{"formula": "CaGa2Ge2", "sg": "P-3m1", "xc": "r²SCAN", "energy of formation [eV per atom]": -0.38}
{"formula": "spinel ZnGa2O4", "sg": "Fd-3m", "case": "at 3 GPa", "xc": "revPBE0", "computed band gap [eV]": 5.24}
{"formula": "P-6m2 TaN(10-10) on top of R-3m Bi2Se3(0001)", "xc": "r2SCAN+rVV10", "remark": "this method failed a lab check: work of separation", "work of separation [J/m²]": 0.34}
{"formula": "matlockite-type SrBrF", "sg": "P4/nmm", "case": "at 300 K", "xc": "r²SCAN", "median free path (heat carriers) [nm]": 7.7, "median speed (heat carriers) [km/s]": 2.0, "median lifetime (heat carriers) [ps]": 4.2}
{"formula": "AlAs0.875Sb0.125/Al0.75Ga0.25As heterojunction, coherently strained to (110)-oriented GaAs", "xc": "HSE06 + spin-orbit coupling", "electron barrier from the first layer into the second [eV]": 0.190, "hole barrier from the first layer into the second [eV]": 0.165, "computed first layer's gap [eV]": 1.599, "computed second layer's gap [eV]": 1.954}
{"formula": "GaAl2As3", "sg": "I-4m2", "case": "+2.4% biaxial strain in the (110) plane, other dimensions held", "xc": "DFT-LDA", "computed smallest direct gap [eV]": 0.919}
{"formula": "Y6SeO12", "sg": "R-3", "case": "Mg dopant on an Y site", "xc": "r2SCAN with HSE06 band edges", "remark": "further charges may be stable", "emission width at 300 K (electron capture at charge 0) [eV]": 0.72}
{"formula": "Mn3Fe2Co2", "sg": "Fmmm", "case": "+2.4% uniaxial strain along [001]", "xc": "GGA-PBEsol", "density of states within about 0.2 eV of the Fermi level [states/eV per atom]": 1.550, "spin polarisation near the Fermi level [%]": 10.51, "largest spin moment on one atom [μB]": 2.270, "energy relative to the unstrained cell [meV/atom]": 5.669, "uniaxial stress, positive in tension [GPa]": 7.317}
{"formula": "ordered InSe0.5S0.5", "sg": "Pmn21", "case": "freestanding sheet, 2 layers", "xc": "r2SCAN+D3(BJ)-ATM+SOC", "cleavage energy [J/m²]": 0.21}
{"formula": "MnPS4", "sg": "C2/m", "case": "at 600 K", "xc": "r2SCAN+rVV10", "frequency below which heat is carried (50%) [cm-1]": 92, "frequency below which heat is carried (90%) [cm-1]": 213}
{"formula": "Pb6S5", "sg": "C2/m", "xc": "HSE06 + spin-orbit coupling", "undoped Seebeck coefficient (best conducting, 300 K) [μV/K]": 30, "undoped Seebeck coefficient (best conducting, 600 K) [μV/K]": 73, "undoped Seebeck coefficient (best conducting, 900 K) [μV/K]": 93, "undoped Seebeck coefficient (second, 300 K) [μV/K]": -30, "undoped Seebeck coefficient (second, 600 K) [μV/K]": -64, "undoped Seebeck coefficient (second, 900 K) [μV/K]": -76}
{"formula": "Rb2Cu2MnCl6", "sg": "C2/m", "xc": "r2SCAN+U+rVV10 shifted to the HSE06 gap", "refractive index at 589 nm (at 15° from c)": 1.80, "refractive index at 589 nm (along b)": 1.83, "refractive index at 589 nm (at 16° from a)": 1.84}
{"formula": "I4/mmm CaO2(001) grown on Pca21 ZrO2(100)", "xc": "r2SCAN+rVV10 with HSE06 band edges", "valence offset (film less substrate) [eV]": 0.77}
{"formula": "BaSr2Cd4", "sg": "Immm", "xc": "r²SCAN", "states at the Fermi level [per eV per atom]": 0.89}
{"formula": "ScCo2GeC", "sg": "Cmcm", "xc": "r²SCAN", "electrons per atom (filled shells, Sc 3d)": 1.8, "band centre from the Fermi level (filled shells, Sc 3d) [eV]": -2.90, "electrons per atom (filled shells, Co 3d)": 7.9, "band centre from the Fermi level (filled shells, Co 3d) [eV]": -2.37, "electrons per atom (filled shells, Ge 4s)": 1.4, "band centre from the Fermi level (filled shells, Ge 4s) [eV]": -9.79}
{"formula": "Na2ZnGeS3Te", "sg": "Cm", "xc": "HSE", "computed band gap [eV]": 1.76}
{"formula": "VMnP", "sg": "P-62m", "xc": "r²SCAN", "interband ε2 (3 eV)": 14, "interband ε2 (5 eV)": 7.9}
{"formula": "Sr2PtHfO6", "sg": "P21/c", "xc": "r²SCAN", "bulk modulus [GPa]": 181}
{"formula": "TiPt8 on In2AsP(001)", "xc": "r²SCAN", "interface energy [J/m²]": 0.12}
{"formula": "Ag2MgGaF7", "sg": "Imma", "case": "(013) surface, ending in 2 F over F and Ag3Ga, from the bulk band edges", "xc": "r²SCAN", "surface ionization energy [eV]": 6.59}
{"formula": "Hf4Al11Si", "sg": "Pmmm", "xc": "r²SCAN", "bulk modulus [GPa]": 115}
{"formula": "amorphous SiBON (25.7 at.% Si, 13.8 at.% B, 37.5 at.% O and 23 at.% N)", "xc": "r2SCAN+rVV10", "remark": "a learned potential made the glass", "density [g/cm³]": 2.413, "Young's modulus [GPa]": 110.749, "mean coordination of the cations": 3.639, "mean bond length [Å]": 1.599, "formation energy [eV/atom]": -2.042}
{"formula": "ordered Ta0.5Nb1.5Ti0.5Hf0.5Si2", "sg": "Pm", "xc": "GGA-PBEsol", "volume [Å³ per atom]": 15.7}
{"formula": "Sr(OH)Cl", "sg": "P63mc", "xc": "r²SCAN", "elastic constant (C11) [GPa]": 71.5, "elastic constant (C12) [GPa]": 32.9, "elastic constant (C13) [GPa]": 23.1, "elastic constant (C33) [GPa]": 61.3, "elastic constant (C44) [GPa]": 14.1}
{"formula": "amorphous Se-Sb-In-Ge (21 at.% Sb, 20 at.% In and 6 at.% Ge, balance Se)", "xc": "r2SCAN+rVV10", "remark": "a learned potential made the glass", "electronic dielectric constant": 11.8, "static dielectric constant": 32.0}
{"formula": "ordered Sr0.5Ca0.5Zr0.5Ti0.5O3", "sg": "F-43m", "xc": "r²SCAN", "mean Bader charge (Sr) [e]": 1.64, "mean Bader charge (Ca) [e]": 1.66, "mean Bader charge (Zr) [e]": 2.63, "mean Bader charge (Ti) [e]": 2.37, "mean Bader charge (O) [e]": -1.38}
{"formula": "Cu5O2(PO4)2", "sg": "P-1", "xc": "r²SCAN", "mean Bader charge (Cu) [e]": 1.22, "mean Bader charge (P) [e]": 3.87, "mean Bader charge (O) [e]": -1.39}
{"formula": "CuMn5(PO4)4", "sg": "P21", "xc": "r2SCAN+U shifted to the HSE06 gap", "refractive index at long wavelengths": 1.73, "electronic permittivity": 3.01, "refractive index at 589 nm": 1.84, "birefringence at long wavelengths": 0.073, "birefringence at 589 nm": 0.157, "onset of direct absorption at 1 per μm [eV]": 2.24}
{"formula": "W2CoPt8", "sg": "C2/m", "xc": "r²SCAN", "energy of formation [eV per atom]": -0.20}
{"formula": "RbK2CoH6", "sg": "Fm-3m", "xc": "HSE", "computed least direct gap [eV]": 4.58, "computed band gap with spin-orbit coupling [eV]": 4.54}
{"formula": "LaCuOSe", "sg": "P4/nmm", "xc": "r2SCAN shifted to the HSE06 gap", "computed onset above band gap [eV]": 0.13, "onset of direct absorption at 10 per μm [eV]": 3.35, "direct absorption at 589 nm [per μm]": 0.00, "efficiency of an ideal solar cell 0.5 μm thick by direct absorption [%]": 6.5}
{"formula": "TaNi4Pd", "sg": "F-43m", "xc": "r2SCAN + spin-orbit coupling", "spin magnetisation [T]": 0.12}